Calculated properties

MoGa5 (R-3c) by r2SCAN meta-GGA (remark: metallic, and in good metals electrons carry most of the heat) → bulk over shear modulus 1.79, longitudinal sound speed 4.95 km/s, transverse sound speed 2.80 km/s, mean sound speed 3.11 km/s, Debye temperature 370 K, minimum lattice thermal conductivity 0.93 W/(m K)
hexagonal InN(11-20) on a tetragonal Ba2SnO4(001) substrate by r2SCAN+rVV10 → work of separation 1.66 J/m², shortest distance across 2.28 Å, interface dipole 3.08 eV